Simulation summary

1. rhombohedral MgMn2SnO6 in R3, no. 146: r²SCAN+U+rVV10 magnetic moment per formula unit 8.0 μB
2. tetragonal CeRhIn5 in P4/mmm, no. 123: r²SCAN+D3 (remark: in its own antiferromagnetic order) magnetic moment 0.00 μB/formula unit
3. Cu6SiO8 in F-43m: sX-LDA (remark: another spin order may be lower) M_tot per f.u. 6.0 μB
4. orthorhombic NdRhCuGe2 in Cmme, no. 67: r2SCAN (remark: 4f moments left out) total magnetization 0.00 μB per formula unit
5. Nb4GaC2 in Cmcm: r2SCAN magnetic moment 0.00 μB per formula unit
6. La2Mn17 in R-3m: PBEsol (remark: doubtful; another spin order may be lower) total magnetic moment per formula unit 5.13 μB
7. orthorhombic MgZn3Se4 in Pmn2_1, no. 31: r2SCAN magnetic moment per formula unit 0.00 μB
8. rhombohedral Ta8Ni7B6 in R-3, no. 148: r2SCAN (remark: the magnetic order is undecided) net magnetic moment 2.94 μB/formula unit